Computed values

With HSE12s, we obtain for Ga5AlAs2Sb4 (Cm) a theoretical widest gap in the density of states around E_F of 0.550 eV and a theoretical gap between the highest occupied and lowest unoccupied levels of 0.550 eV. With B1WC, we obtain for I substituting for Se (site 2 of 4) in HfZrSn2Se8 (P-3m1) (1 in 24) (remark: doubtful) a theoretical widest gap in the density of states around E_F of 0.452 eV, a total spin moment m_s of the cell of 0.500 Bohr magnetons and a largest local spin magnetic moment μ_spin of 0.045 Bohr magnetons. Calculations on Ba substituting for Y in hexagonal YH3O3 (P63/m) (1 in 4) with r2SCAN meta-GGA yield a theoretical widest gap in the density of states around E_F of 4.194 eV and a theoretical gap between the highest occupied and lowest unoccupied levels of 0.000 eV. With DD-r²SCANH, we obtain for neutral antisite As on the Al sublattice (site 1 of 4) in ordered Ga0.125Al0.875As (Amm2) (supercell of 64 atoms) (remark: doubtful) a theoretical widest gap in the density of states around E_F of 1.137 eV. Experimentally, undoped InGaZnO4 (phase not stated) has a band gap of 3.4 eV. With HSE06 hybrid DFT, we obtain for a substitutional H impurity at the Ga site in indium gallium zinc oxide (R3m) (substituted fraction x = 1/4) a theoretical widest gap in the density of states around E_F of 2.201 eV, a theoretical gap between the highest occupied and lowest unoccupied levels of 0.000 eV, a total spin moment m_s of the cell of 2 Bohr magnetons and a largest local spin magnetic moment μ_spin of 0.244 Bohr magnetons. With HSE06 hybrid DFT, we obtain for a substitutional Ir impurity at the Hf site in scheelite-type hafnium germanate (substituted fraction x = 1/10) a theoretical widest gap in the density of states around E_F of 2.172 eV, a theoretical gap between the highest occupied and lowest unoccupied levels of 2.050 eV, a total spin moment m_s of the cell of 1 Bohr magnetons and a largest local spin magnetic moment μ_spin of 0.601 Bohr magnetons. Calculations on a substitutional Al impurity at the Hg site (site 3 of 4) in Hg4Mg2Se3Te3 (P1) (substituted fraction x = 1/12) with r2SCAN meta-GGA yield a theoretical widest gap in the density of states around E_F of 0.204 eV and a theoretical gap between the highest occupied and lowest unoccupied levels of 0.000 eV. Calculations on antifluorite magnesium methanide with DD-PBE0 yield a theoretical widest gap in the density of states around E_F of 1.406 eV and a theoretical gap between the highest occupied and lowest unoccupied levels of 1.406 eV.